Calculated properties

We ran r2SCAN with HSE06 band edges on Cu on Hf's site in Cu2HfTe3 (C2/m) (in the growth that favours it most) and found that its formation energy E_f of the defect with charge -1 for a Fermi level at the top of the valence band is 1.33 eV and its formation energy E_f of the defect with charge -3 for a Fermi level at the top of the valence band is 2.03 eV.

When N on S's site in SiSeS (Cmmm) (in the growth that favours it most) is calculated with r2SCAN+rVV10 with HSE06 band edges (remark: further charges may be stable), the formation energy E_f of the defect with charge +1 for a Fermi level at the top of the valence band is 3.32 eV, the formation energy E_f of the defect with charge 0 for a Fermi level at the top of the valence band is 2.59 eV and the formation energy E_f of the defect with charge -1 for a Fermi level at the top of the valence band is 3.87 eV.

We ran r2SCAN with HSE06 band edges on a vacancy on the B sublattice in Ba4B2ON4 (Cmce, #64) (in the growth that favours it most) and found that its formation energy E_f of the defect with charge -3 for a Fermi level at the top of the valence band is 10.39 eV.

We ran r2SCAN with HSE06 band edges on interstitial Co in CaCo2O4 (Pnma, #62) (in the growth that favours it most) and found that its formation energy E_f of the defect with charge +3 for a Fermi level at the top of the valence band is 2.56 eV, its formation energy E_f of the defect with charge +1 for a Fermi level at the top of the valence band is 3.63 eV and its formation energy E_f of the defect with charge 0 for a Fermi level at the top of the valence band is 5.74 eV.

We ran r2SCAN with HSE06 band edges on interstitial Hf in perovskite CaHfS3 (in the growth that favours it most) (remark: further charges may be stable) and found that its formation energy E_f of the defect with charge +4 for a Fermi level at the top of the valence band is -4.25 eV, its formation energy E_f of the defect with charge +3 for a Fermi level at the top of the valence band is -2.67 eV, its formation energy E_f of the defect with charge +2 for a Fermi level at the top of the valence band is -0.81 eV, its formation energy E_f of the defect with charge +1 for a Fermi level at the top of the valence band is 1.32 eV and its formation energy E_f of the defect with charge 0 for a Fermi level at the top of the valence band is 3.64 eV.

We ran r2SCAN with HSE06 band edges on H in an interstitial position in Ba(AsF6)F (P-1, #2) (in the growth that favours it most) and found that its formation energy E_f of the defect with charge +1 for a Fermi level at the top of the valence band is -3.17 eV, its formation energy E_f of the defect with charge 0 for a Fermi level at the top of the valence band is 1.73 eV and its formation energy E_f of the defect with charge -1 for a Fermi level at the top of the valence band is 5.54 eV.

When Se replacing P in Ca5P8 (C2/m, #12) (site 4i at 0.28 0 0.74, in the growth that favours it most) is calculated with r2SCAN with HSE06 band edges, the formation energy E_f of the defect with charge +1 for a Fermi level at the top of the valence band is 0.06 eV and the formation energy E_f of the defect with charge -1 for a Fermi level at the top of the valence band is 2.84 eV.

We ran r2SCAN+rVV10 with HSE06 band edges on a vacancy on the Zn sublattice in Zn2TeSe (Cm, #8) (site 2a at 0 0 0, in the growth that favours it most) (remark: further charges may be stable) and found that its formation energy E_f of the defect with charge +3 for a Fermi level at the top of the valence band is 2.95 eV, its formation energy E_f of the defect with charge +2 for a Fermi level at the top of the valence band is 2.63 eV, its formation energy E_f of the defect with charge 0 for a Fermi level at the top of the valence band is 2.39 eV and its formation energy E_f of the defect with charge -2 for a Fermi level at the top of the valence band is 2.84 eV.